crystal, space group, case, measured, method, remark, result
BiPt3O6, "Cmmm, #65", -, -, r2SCAN meta-GGA, -, total DOS at the Fermi energy calculated with SOC 0.27 per eV per atom
Nb2V4Co3N3, "C2/c, #15", -, -, r2SCAN meta-GGA, -, dNN(V–N) 1.94 Å; dNN(Nb–N) 2.25 Å; minimum Co–Co interatomic distance 2.49 Å
In3Al13S21, "Cm, #8", -, -, r2SCAN meta-GGA, -, shear modulus of elasticity 19.7 GPa; E 47.8 GPa; Poisson ratio (ν) 0.21; crystallographic density Dx 2.64 g/cm3; bulk modulus 27.9 GPa; elastic anisotropy index Aᵁ 0.27
KBaYSi2O7, P21/c, "Al on Si's site, site 4e at 0.33 0.73 0.38", -, HSE06 hybrid DFT, -, (0/+) CTL above the VBM 0.65 eV; (0/+) CTL below the CBM 5.83 eV; (-/0) CTL above the VBM 0.91 eV; (-/0) CTL below the CBM 5.58 eV
GaAsO4, "C2221, #20", -, -, r2SCAN meta-GGA, signs depend on the cell's orientation, ionic contribution to the clamped EO tensor element r63 0.21 pm/V; ionic contribution to the clamped EO tensor element r52 0.14 pm/V; ionic contribution to the clamped EO tensor element r41 -0.45 pm/V
RaBrCl, "Pnma, #62", -, -, HSE06 hybrid DFT, -, theoretical VBM–CBM gap 5.79 eV
LaMg4Ag2, P42/mnm, -, -, r2SCAN meta-GGA, -, average Bader charge of La 1.39 e; average Bader charge of Mg 1.21 e; average Bader charge of Ag -3.11 e
CsRbNaCl3, "P21/m, #11", -, -, r2SCAN + spin-orbit coupling, -, SOC-induced valence-band spin splitting 0.00 meV; α (VB spin splitting) 0.00 eV Å; conduction-band spin splitting 0.00 meV; spin-splitting coefficient α for conduction electrons 0.00 eV Å
La2Ir3PdAs4, P-4m2, -, -, r2SCAN meta-GGA, -, theoretical energy gap including spin-orbit interaction 0.00 eV
beta-SrCN2, -, Si incorporated on the N sublattice (Si_N), -, r2SCAN with HSE06 band edges, further charges may be stable, (+/3+) CTL above the VBM 1.51 eV; (+/3+) CTL below the CBM 2.88 eV; (0/+) CTL above the VBM 1.78 eV; (0/+) CTL below the CBM 2.60 eV; (-/0) CTL above the VBM 2.55 eV; (-/0) CTL below the CBM 1.83 eV
Cs4Ag2CuAuTe4, "Imm2, #44", -, -, DFT (PBEsol), -, E_form -0.61 eV per atom
RbNa2Fe3(P2O7)2Cl, "C2/c, #15", -, -, r2SCAN+U, -, E_form -2.31 eV per atom
P63/mmc PtSn(10-11) on Fm-3m MnO(100), -, -, -, r2SCAN+rVV10, this method failed a lab check: work of separation, work of separation 1.38 J/m2
La2Ni4Ge3As, "P4mm, #99", -, -, r2SCAN meta-GGA, -, (ρλ)_max (worst transport axis) 14.3 ×10⁻¹⁶ Ω m²
SrAuSn, "Pnma, #62", -, -, r2SCAN meta-GGA, -, elastic constant C44 40.6 GPa; elastic constant C55 31.2 GPa; elastic constant C66 28.1 GPa
PtRh4, "I4/m, #87", -, -, BLYP, -, theoretical VBM–CBM gap 0.00 eV
omega-Ti, -, "+3.6% shear, axes [11-20] and [1-100]", "unstrained Ti (P63/mmc): band gap = 0 eV (a metal, no gap)", r2SCAN+rVV10, -, theoretical VBM–CBM gap 0.00 eV
Hf2W4Al3C3, "C2/c, #15", -, -, r2SCAN meta-GGA, -, partial DOS of Hf 5d states at EF per eV and Hf atom 0.47; partial DOS of W 5d states at EF per eV and W atom 0.72; partial DOS of Al 3p states at EF per eV and Al atom 0.11; partial DOS of C 2p states at EF per eV and C atom 0.11
ordered AgSn0.5Ge0.5S2, "Pmn21, #31", -, -, r2SCAN shifted to the HSE06 gap, -, refractive index extrapolated to infinite wavelength 2.75; ion-clamped dielectric constant 7.58; real refractive index (589 nm) 3.20; optical anisotropy Δn in the long-wavelength limit 0.516; birefringence at 589 nm 1.060; direct absorption onset at α = 1 μm⁻¹ 2.43 eV
C12H14N2O, "P21, #4", -, -, r2SCAN+rVV10, -, hull distance 169 meV/atom; cohesion energy 4.86 eV per atom; crystallographic density Dx 1.29 g/cm3
PbGe7SeTe7, "Cm, #8", "ε_[100] = -4.5%, uniaxial", -, r2SCAN meta-GGA, -, lattice constant a 14.47 Å; lattice parameter b 4.173 Å; unit-cell edge length c 15.76 Å; crystallographic density Dx 6.072 g/cm3; mean nearest-neighbour distance 2.785 Å; shortest center-to-vertex distance in the Pb coordination polyhedron 3.037 Å
CrB5, "P-6m2, #187", -, -, r2SCAN meta-GGA, -, maximum local magnetic moment 1.51 μB; spontaneous magnetization 0.00 T; absolute value of the spin polarization at EF 0.00 %
Bi2Si2O7, "C2/m, #12", -, -, HSE06 hybrid DFT, -, ion-clamped dielectric constant 3.82; refractive index 1.95; birefringence 0.139; optical reflectivity at photon energies below Eg 0.104; high-frequency polarizability α∞ 17.6 Å³ per formula unit
VCoRuAl, F-43m, -, -, r2SCAN meta-GGA, -, magnetic moment per atom 0.00 μB per atom
C16H13NO2, "P-1, #2", -, -, r2SCAN+rVV10, -, C 2p electron count per atom (filled states) 2.8; occupied C 2p band center relative to the valence band maximum -5.45 eV; H 1s electron count per atom (filled states) 0.7; occupied H 1s band center relative to the valence band maximum -6.09 eV; O 2p electron count per atom (filled states) 4.3; occupied O 2p band center relative to the valence band maximum -5.60 eV
Sr3Ga2Ge2, "C2/m, #12", -, -, r2SCAN meta-GGA, -, dNN(Ga–Ge) 2.52 Å; dNN(Sr–Ga) 3.20 Å
CaZnGe, P63/mmc, -, -, r2SCAN meta-GGA, "metallic, and in good metals electrons carry most of the heat", bulk-to-shear modulus ratio 1.23; longitudinal sound velocity 5.09 km/s; transverse sound velocity 3.18 km/s; average sound velocity 3.51 km/s; Debye temp. 375 K; minimum lattice contribution to the thermal conductivity 0.82 W/(m K)
MgYRh, P31m, -, -, r2SCAN+D3(BJ)-ATM+SOC, -, average DOS within approximately ±0.4 eV of the Fermi level 0.523 states/eV per atom
MoB2O6, C2, -, -, r2SCAN meta-GGA, -, shear modulus of elasticity 41.0 GPa; E 101 GPa; Poisson ratio (ν) 0.23; crystallographic density Dx 3.65 g/cm3; bulk modulus 60.9 GPa; elastic anisotropy index Aᵁ 2.6
KPtS2O9, P-1, -, -, r2SCAN meta-GGA, -, Bader volume averaged over K sites 20.1 Å³; Bader volume averaged over Pt sites 13.7 Å³; Bader volume averaged over S sites 3.6 Å³; Bader volume averaged over O sites 14.9 Å³
Ta2Zr2MoP5, "P-6m2, #187", -, -, PET-OMat-S (machine-learned potential), -, lowest zone-center optical phonon frequency (negative if imaginary) 74.07 cm^-1
CaSeO3, P21, -, -, r2SCAN shifted to the HSE06 gap, -, refractive index extrapolated to infinite wavelength 1.71; ion-clamped dielectric constant 2.94; real refractive index (589 nm) 1.74; optical anisotropy Δn in the long-wavelength limit 0.081; birefringence at 589 nm 0.087; Vd 42